Computed values

Compound, Space group, System, Theory, Remark, Result
diamond cubic silicon, -, N–vacancy pair (VSi–NSi), HSE, the host may rearrange around v_Si(-2), Eb for Fermi level at the conduction band minimum (isolated defects minus complex) 1.98 eV
thallium iron chromium fluoride (Tl₂FeCrF₆), "I4/mmm, tetragonal", -, r2SCAN+U, -, Cr quadrupolar coupling magnitude 13.1 MHz; highest nuclear quadrupole resonance frequency of chromium 6.56 MHz